Calculated properties

r2SCAN gives a dilute Sr impurity in eta2-CuAl (remark: it replaces Al; with a chemical potential of -0.26 eV for the replaced atom) a heat of solution from its element of 1.57 eV.
r2SCAN predicts that a dilute substitutional O impurity at the C site in Dy5Ge3C (space group P63/mcm) (remark: Another defect let the crystal relax to a form that is 6 meV per atom lower, so the crystal may be unstable, though in a metal so small a gain may come from the sampling of k-points; with a chemical potential of -0.37 eV for the replaced atom) has a heat of solution from its element of -6.67 eV.
r2SCAN gives a dilute Ba impurity in Sc4GeS2 (space group Cmcm) (remark: it replaces Sc; with a chemical potential of 0.0 eV for the replaced atom) a heat of solution from its element of 1.49 eV.
r2SCAN gives a dilute Si impurity in CoPd (space group Cmcm) (remark: it replaces Co; with a chemical potential of 0.0 eV for the replaced atom) a heat of solution from its element of -1.14 eV.
r2SCAN predicts that a dilute Si solute in NbNiP (space group Pnma) (remark: it replaces P; with a chemical potential of -1.51 eV for the replaced atom) has a heat of solution from its element of -1.19 eV.
r2SCAN predicts that a dilute Mn impurity in NiAs-type rhodium monotelluride (remark: it replaces Te; with a chemical potential of -0.73 eV for the replaced atom) has a heat of solution from its element of -0.52 eV.
r2SCAN predicts that a dilute substitutional B impurity at the Ge site in dicobalt germanide (space group Pnma) (remark: with a chemical potential of -0.21 eV for the replaced atom) has a heat of solution from its element of 0.32 eV.
r2SCAN predicts that a dilute Si impurity in tantalum arsenide (space group I41md) (remark: it replaces As; with a chemical potential of -0.99 eV for the replaced atom) has a heat of solution from its element of -0.23 eV.
r2SCAN+rVV10 gives a dilute Nb impurity in rhombohedral antimony (remark: it replaces Sb) a heat of solution from its element of 1.54 eV, a heat of solution at saturation of 2.57 eV, a change of volume of -16.0 Å³ per solute atom and a solute moment of 1.7 μB.